DFT results

According to r2SCAN+rVV10, Pm-3m PrMg(110) on Fm-3m CdO(100) (remark: this method failed a lab check: work of separation) has a work of separation of 2.92 J/m². At the r²SCAN level, tetragonal NbZrO₄ (space group I4₁md) shows a site moments (Zr) of 0.04 μB and a site moments (Nb) of 0.47 μB. At the r²SCAN level, tetragonal CuGeP₂ (space group I4̄2d) shows a unscreened plasma energy of free electrons of 4.41 eV, a least unscreened plasma energy over polarisations of 4.28 eV, a lowest plasmon of 1.93 eV, a width of clear window above plasmon of 0.00 eV, a sunlight absorbed by an opaque piece of 52 % and a daylight through a 10 nm film of 73 %. At the r2SCAN+rVV10 level, BaSrZnS3 (space group Pnma) shows an energy above hull of 28 meV/atom, a cohesive energy of 4.47 eV/atom and a density of 4.27 g/cm³.